orthorhombic K<sub>3</sub>WN<sub>3</sub> (Cmcm) by HSE06 => calculated smallest direct band-gap energy E<sub>g</sub>,dir 2.58 eV, bandgap calculated with spin–orbit coupling (SOC) 2.47 eV, calculated smallest direct gap including spin–orbit coupling (SOC) 2.55 eV
orthorhombic Pt<sub>2</sub>InGe (Pmmn) by r2SCAN => real part of the dielectric function at 633 nm -8.1, imaginary part of the dielectric constant at a wavelength of 633 nm 12
cubic Rb<sub>2</sub>NaIrH<sub>6</sub> (Fm-3m) by r²SCAN shifted to the HSE06 gap+SOC => refractive index n (λ → ∞) 1.84, ion-clamped dielectric constant 3.39, refractive index at a wavelength of 589 nm 1.89, Abbe number V<sub>d</sub> 25, photon energy hν at the 1 per micron onset of direct absorption 4.47 eV, calculated blueshift of the absorption onset from the bandgap 1.27 eV
tetragonal MnMoCo<sub>2</sub> (P4/mmm) by PBEsol+DMFT => largest lasting magnetic moment of any d shell in the paramagnetic regime 0.991 Bohr magnetons, instantaneous d-shell moment (maximum over sites) 2.197 Bohr magnetons, quasiparticle mass enhancement 1.982
triclinic Ga<sub>4</sub>O<sub>3</sub>(AsO<sub>4</sub>)<sub>2</sub> (P1) by r²SCAN+D4 => mass per unit volume 4.15 g/cm³
cubic strontium indate (Fd-3m) by GW (G0W0 from r²SCAN) => calculated smallest direct band-gap energy E<sub>g</sub>,dir 3.70 eV, quasi-particle pole strength at the valence band top 0.76, CBM quasiparticle weight Z 0.84, bandgap calculated with spin–orbit coupling (SOC) 3.70 eV, calculated smallest direct gap including spin–orbit coupling (SOC) 3.71 eV; vs observed: SrIn2O4 (tunnel structure, Pnma): band gap 3.6 eV
(100)-oriented delta′-strontium metasilicate surface (P2<sub>1</sub>/c), top layer O, then O and Si, from the bulk band edges by HSE06 => E<sub>vac</sub> − E<sub>CBM</sub> 1.56 eV
orthorhombic ZrNiIr (Imma) by r2SCAN => net magnetic moment μ 0.00 μB per atom
hexagonal Ba<sub>4</sub>OI<sub>6</sub> (P6<sub>3</sub>mc), at T = 300 K by r²SCAN+rVV10 => median phonon mean free path for heat conduction 19 nm, thermal-conductivity-weighted median phonon group velocity 1.3 km s⁻¹, median lifetime of heat-carrying phonons 12 ps
chalcopyrite BeSiAs2 (I-42d), interstitial H, in the growth that favours it most by r²SCAN with HSE06 band edges => defect formation energy E^f for a mid-gap Fermi level 2.18 eV
tetragonal lanthanum(III) molybdate (P-42<sub>1</sub>m) by r2SCAN => frequency of the most intense Raman mode 963 cm-1, percent of the area under the Raman spectrum due to the strongest band 19, scattering efficiency per unit path length and solid angle of the strongest Raman peak 170 ×10⁻⁹ per cm per sr, total Raman efficiency S<sub>tot</sub> 880 ×10⁻⁹ per cm per sr, average electronic dielectric constant 3.17
orthorhombic Rb<sub>2</sub>CrF<sub>5</sub> (Pnma) by r²SCAN+U => Bader partial charge averaged over Rb sites 0.91 e, Bader partial charge averaged over Cr sites 2.04 e, Bader partial charge averaged over F sites -0.77 e
monoclinic CsCr(AsO<sub>4</sub>)<sub>2</sub> (C2/m) by r²SCAN+U => magnetic polarization J 0.061 T
tetragonal BaMgAgSn<sub>2</sub> (I-4m2) by r2SCAN => DOS at E<sub>F</sub> with SOC 0.25 per eV per atom
monoclinic Pt<sub>3</sub>In<sub>2</sub>Ga<sub>2</sub> (C2/m) by r2SCAN => magnitude of C<sub>Q</sub>(Ga) 27.6 MHz, maximum gallium nuclear quadrupole resonance (NQR) frequency 14.6 MHz
α-lanthanum disulfide (P2<sub>1</sub>/c) by HSE06+SOC => Seebeck coefficient at zero doping and 900 K with 1/τ(E) ∝ DOS(E) -675 uV/K
tetragonal AuHf2ScN (P4/mmm, no. 123) by r2SCAN => V<sub>zz</sub> at the N nucleus 0.25 ×10²¹ V/m², EFG asymmetry parameter η at the N site 0.00, magnitude of C<sub>Q</sub>(N) 0.126 MHz, maximum nitrogen nuclear quadrupole resonance (NQR) frequency 0.094 MHz
cubic Yb (110)/cubic GaN (110) by r²SCAN+rVV10 with HSE06 band edges (remark: this method failed a lab check: a barrier's change between two metals on one substrate) => Φ<sub>Bn</sub> 1.25 eV, Φ<sub>Bp</sub> 1.76 eV
tetragonal K<sub>3</sub>Mn<sub>2</sub>Br<sub>2</sub>Cl<sub>5</sub> (I4/mmm) by r²SCAN+U+rVV10 => in-plane electron effective mass m*<sub>ab</sub> 1.7 m0
tetragonal ZrW<sub>4</sub>O<sub>12</sub> (I4/mmm) by r2SCAN => V/N 12.4 Å³ per atom
Mg2TeSe (P3m1) by r²SCAN+rVV10 and r²SCAN => maximum longitudinal piezoelectric stress coefficient 0.42 C/m², highest longitudinal piezoelectric charge constant d 10.1 pC/N, max. piezo charge constant d (shear mode) 15.0 pC/N, magnitude of the piezoelectric charge constant under hydrostatic pressure 1.1 pC/N, max. longitudinal piezo voltage constant g 140 mV m/N, maximum thickness-mode electromechanical coupling coefficient k_t² 3.7 %
monoclinic BaSr<sub>3</sub>Ga (C2/m) by r2SCAN => mean Bader basin volume V<sub>Bader</sub> of Ba 42.6 Å3, mean Bader basin volume V<sub>Bader</sub> of Sr 41.5 Å3, mean Bader basin volume V<sub>Bader</sub> of Ga 63.6 Å3
monoclinic TeSe<sub>5</sub> (C2), Se vacancy defect (Vac<sub>Se</sub>), Wyck. 4c, x/a = 0.11, y/b = 0.61, z/c = 0.34 by r²SCAN+rVV10 with HSE06 band edges (remark: further charges may be stable) => E<sub>ZPL</sub> (hole capture, initial charge -2) 0.76 eV
triclinic Bi<sub>3</sub>W<sub>2</sub>SbO<sub>12</sub> (P1) by r2SCAN => d<sub>NN</sub>(W–O) 1.78 angstrom, d<sub>NN</sub>(Sb–O) 2.03 angstrom, d<sub>NN</sub>(Bi–O) 2.14 angstrom
YBiO2S (P21/m) by r2SCAN => stiffness coefficient c<sub>11</sub> 130 GPa, stiffness coefficient c<sub>12</sub> 59.7 GPa, stiffness coefficient c<sub>13</sub> 53.8 GPa, stiffness coefficient c<sub>22</sub> 158 GPa, stiffness coefficient c<sub>23</sub> 72.8 GPa, stiffness coefficient c<sub>33</sub> 150 GPa
AsP3 (Cm) by r²SCAN+rVV10 => CBM effective mass 0.27 m0
cubic Si (111) on a rock-salt LiF (100) substrate, coincidence cell 2 by r²SCAN+rVV10 => shortest interatomic distance across the interface 1.80 angstrom
triclinic Mg<sub>4</sub>TiN<sub>4</sub> (P-1), positive charge carriers (holes) by HSE06+SOC => max. power factor/τ (T = 300 K) 15 ×10¹⁰ W/(m K² s), max. power factor/τ (T = 600 K) 22 ×10¹⁰ W/(m K² s), max. power factor/τ (T = 900 K) 26 ×10¹⁰ W/(m K² s)
orthorhombic Y<sub>3</sub>Pd<sub>2</sub>Si<sub>3</sub> (Cmcm), positive charge carriers (holes) by HSE06+SOC => max. power factor/τ (T = 900 K) 2.4 ×10¹⁰ W/(m K² s)
cubic MnCo<sub>10</sub>B<sub>3</sub> (Fm-3m) by r2SCAN => Mn 3d PDOS per atom integrated over occupied states 5.7, DOS-weighted average of E − E<sub>F</sub> over occupied Mn 3d states -2.34 eV, Co 3d PDOS per atom integrated over occupied states 7.8, DOS-weighted average of E − E<sub>F</sub> over occupied Co 3d states -2.70 eV, B 2p PDOS per atom integrated over occupied states 2.9, DOS-weighted average of E − E<sub>F</sub> over occupied B 2p states -4.76 eV
orthorhombic Y<sub>2</sub>HfS<sub>5</sub> (Pnma) by r2SCAN => enthalpy of formation -2.17 eV atom⁻¹
orthorhombic Y<sub>3</sub>AlO<sub>6</sub> (Cmc2<sub>1</sub>) by r2SCAN => stiffness coefficient c<sub>11</sub> 271 GPa, stiffness coefficient c<sub>12</sub> 80.6 GPa, stiffness coefficient c<sub>13</sub> 95.1 GPa, stiffness coefficient c<sub>22</sub> 252 GPa, stiffness coefficient c<sub>23</sub> 96.3 GPa, stiffness coefficient c<sub>33</sub> 316 GPa